Simulation summary

Crystal; Space group; Theory; Result
tetragonal CeThN2; P4/nmm, no. 129; r²SCAN; unit cell volume (Z = 2) 135.2 Å³
2H-VTe2; P6_3/mmc, no. 194; r2SCAN+rVV10; "volume of the unit cell (6 atoms) 157.1 Å³; volume per atom 26.18 Å³"
orthorhombic NaGe3P3; Pmc2_1, no. 26; r²SCAN; "volume of the unit cell 318.8 Å³; number of formula units Z 2; volume per atom 22.77 Å³"
tetragonal Fe4Ir; I4/m, no. 87; HSE; cell volume (Z = 2) 129.5 Å³